First-principles data

r²SCAN+rVV10 gives C6H12CaO12S2 in P-1 a field gradient Vzz (Ca) of -1.84 ×10²¹ V/m², a field gradient's asymmetry (Ca) of 0.61, a quadrupole coupling size (Ca) of 1.82 MHz and a highest NQR line (Ca) of 0.375 MHz.

r²SCAN + spin-orbit coupling predicts that conduction-band electrons in tungstenite (tungsten disulfide) in P63/mmc (remark: The undoped crystal's own electrons and holes change the coefficient by 10 μV/K or more up to 10¹⁸ per cm³ at 900 K, and the second set's often at heavier doping and lower temperature too. Those values hang on the gap, and on giving electrons and holes the same relaxation time. r2SCAN usually makes a gap too narrow. HSE06 gives these bands a gap of 1.60 eV) has a highest power factor over relaxation time (300 K) of 34 ×10¹⁰ W/(m K² s), a highest power factor over relaxation time (600 K) of 78 ×10¹⁰ W/(m K² s) and a highest power factor over relaxation time (900 K) of 110 ×10¹⁰ W/(m K² s).

GGA-PBEsol predicts that In4NAs3 in P3m1 (P = 3 GPa) (remark: without LO-TO splitting) has a highest zone-center phonon frequency of 504 cm⁻¹.

r²SCAN gives Ca2AlNbO6 in P21/c a static dielectric constant of 23.5. Measurements on Ca2AlNbO6 (P21/c) find a static permittivity of 27 (ceramic, at 7.02 GHz).

r²SCAN predicts that a neutral barium interstitial in NbBiBa2O6 in R3 (supercell size: 30 atoms) has a largest shift of a host atom of 1.133 Å.

GGA-PBEsol gives ordered Ga1.5Al0.5AsBi in Cmm2 a lowest optical phonon at the zone centre (negative if imaginary) of 39.47 cm⁻¹, a mean lattice thermal conductivity at 300 K of 9.678 W/(m K) and a mean lattice thermal conductivity at 300 K with a single isotope of each element of 9.738 W/(m K).

r²SCAN predicts that ZrYF7 in P21 has a strongest infrared line of 499 cm-1, a strongest infrared line's intensity of 711 km/mol, a total infrared intensity of 3646 km/mol and a highest polar longitudinal frequency of 638 cm-1.

r²SCAN gives In3Zr2Y4N3 in C2/c a mean Bader basin volume (Y) of 15.6 Å³, a mean Bader basin volume (Zr) of 16.0 Å³, a mean Bader basin volume (In) of 32.7 Å³ and a mean Bader basin volume (N) of 15.0 Å³.